Simulation summary

Within r2SCAN meta-GGA, CuSrTi (I4/mmm) is found to have a density of 3.90 g/cm³, a cohesive energy of 3.55 eV/atom and a states at Fermi level of 0.53 per eV per atom.

NaLi2RuH5 (Immm) was studied in r²SCAN shifted to the HSE06 gap, where its refractive index at long wavelengths equals 2.01, its electronic permittivity equals 4.03, its refractive index at 589 nm equals 2.07, its birefringence at long wavelengths equals 0.094, its birefringence at 589 nm equals 0.106 and its onset of direct absorption at 1 per μm equals 2.99 eV.

lithium indium oxide (I-42d) was studied in r²SCAN+D3(BJ), where its lowest optical phonon at the zone centre (negative if imaginary) equals 119.3 cm⁻¹, its mean electronic relative permittivity equals 3.720, its long-wavelength refractive index (mean over directions) equals 1.929 and its birefringence (extraordinary less ordinary index) equals 0.039.

Within HSE06 hybrid DFT, Cu incorporated on the Pd sublattice (8-fold site) in Pd₄Ti₃ (R-3) (1 in 16) is found to have a substitution energy of 1.08 eV.